Calculated properties

Mg<sub>3</sub>PtAu<sub>2</sub> [P4/mmm] by DFT-PBEsol => lowest q = 0 optical phonon frequency ν<sub>opt</sub> (minus sign if imaginary) 60.57 cm⁻¹, phonon-limited in-plane resistivity ρ<sub>ab</sub> at 300 K 6.340 uOhm cm, phonon contribution to the c-axis resistivity at 300 K 7.720 uOhm cm, electron-phonon coupling parameter 0.320, 300 K electron mean free path 16.36 nm
RbThTe<sub>2</sub>Br [P2<sub>1</sub>/m] by r2SCAN+rVV10 => energy above the hull (EAH) 47 meV/atom, E<sub>coh</sub> per atom 4.34 eV atom⁻¹, density 5.24 g/cm3, ΔH<sub>f</sub> (incl. SOC) -1.599 eV atom⁻¹
P-3m1 PtSe2(0001) on F-43m BN(110) by r2SCAN+rVV10 => closest atomic contact across the interface 3.34 Å, interfacial dipole energy 0.15 eV
Ni<sub>2</sub>CoAl [F-43m] by DFT-r2SCAN => Drude plasma frequency 6.54 eV, root-mean-square Fermi velocity 4.59 ×10⁵ m/s, ρλ 6.96 ×10⁻¹⁶ Ω m², transport spin polarisation 65 %
CsLi<sub>3</sub>Ti<sub>2</sub>F<sub>12</sub> [P312] by DFT-r2SCAN => atomic volume 35.5 Å³ per atom
V2Si2O7 [P-1] by r2SCAN+U => square root of the per-axis mean-square displacement (MSD) of V at 0 K 0.038 Å, square root of the per-axis mean-square displacement (MSD) of Si at 0 K 0.040 Å, square root of the per-axis mean-square displacement (MSD) of O at 0 K 0.056 Å
amorphous Al75Mg25 oxynitride with 10% N by r2SCAN with HSE06's shift (remark: a learned potential made the glass) => calculated optical gap E<sub>opt</sub> from Tauc extrapolation 4.705 eV, n (λ = 633 nm) 1.714
Sc<sub>3</sub>PtCu<sub>2</sub> [P-3m1] by DFT-r2SCAN => density 7.36 g/cm3, E<sub>coh</sub> per atom 4.92 eV atom⁻¹, DOS(E<sub>F</sub>) 0.543 per eV per atom
Ca<sub>2</sub>V<sub>3</sub>O<sub>8</sub> (110) [C2/m], terminated by O over O and CaV by r2SCAN+U => local magnetic moment of the topmost V atoms 0.65 μB
CsCuF<sub>4</sub> [I4/mcm] by DFT-r2SCAN => E<sub>form</sub> -2.14 eV atom⁻¹
amorphous Si54Ca46 oxynitride with 10% N by r2SCAN+rVV10 (remark: a learned potential made the glass) => density 2.855 g/cm3, Young's modulus E 76.715 GPa, mean cationic coordination number ⟨CN⟩ 4.939, average bond length 2.068 Å, formation energy per atom -2.996 eV atom⁻¹
Cu<sub>2</sub>InSnSb<sub>2</sub> [R3m], lattice fixed to that of Au<sub>2</sub>InSnSb<sub>2</sub> by PET-OMat-S (machine-learned potential) => lowest q = 0 optical phonon frequency ν<sub>opt</sub> (minus sign if imaginary) 37.54 cm⁻¹